Calculated properties

When LaCuS$_2$O$_8$ (P-3m1) is calculated with r²SCAN, the NN S–O separation is 1.48 angstrom, the NN Cu–O separation is 2.22 angstrom and the NN La–O separation is 2.53 angstrom.